Simulation summary

optB88-vdW run on VW2Ge3Si3 (I4mm) finished: unit cell volume (18 atoms) = 261.8 Å³
r²SCAN run on Sc2O3 (R-3) finished: unit cell volume (hexagonal axes) = 368.9 Å³, number of atoms in the cell = 30, volume per atom = 12.30 Å³
PBE0 run on D03 triiron aluminide finished: conventional cell volume (16 atoms) = 206.2 Å³, volume per atom = 12.89 Å³
r2SCAN+rVV10 run on ZrSiSe (zirconium silicon selenide) (P4/nmm) finished: cell volume V = 111.3 Å³, number of formula units Z = 2, volume per atom = 18.55 Å³
AM05 run on 3C-germanium carbide finished: unit-cell volume (8 atoms) = 95.06 Å³, volume per atom = 11.88 Å³
r²SCAN run on TlAlSi2O6 (I4_1/a) finished: unit cell volume (Z = 16) = 2406 Å³, volume per atom = 15.04 Å³
r²SCAN run on CaLa2PtO6 (P2_1/c) finished: unit cell volume (20 atoms) = 275.8 Å³
rev-vdW-DF2 run on PtNb2S6 (C2/m) finished: unit cell volume (Z = 2) = 344.9 Å³, volume per atom = 19.16 Å³
r2SCAN+rVV10 run on MnCl2·H2O (Pnma) finished: unit-cell volume (24 atoms) = 369.4 Å³
HSE06+D3 run on RhPBr2 (C2/m) finished: unit cell volume = 359.0 Å³, number of atoms in the cell = 16
r2SCAN+rVV10 run on LaSbPo (P2_1/m) finished: unit cell volume = 194.8 Å³, number of atoms in the cell = 6
r2SCAN+rVV10 run on C24H20N4 (I-42m) finished: unit cell volume (96 atoms) = 876.5 Å³